First-principles data

| Crystal | Space group | Theory | Cell volume V (20 atoms) [Å³] |
|---|---|---|---|
| K₂ZnS₂ | Ibam, No. 72 | r2SCAN+rVV10 | 512.4 |